Calculated properties

Sc2Se3 (Immm) was studied in PBEsol, where its unit cell volume equals 234.3 Å³ and its number of atoms in the cell equals 10.

CsCl-type RuSi was studied in PBE, where its unit cell volume equals 25.34 Å³ and its number of formula units Z equals 1.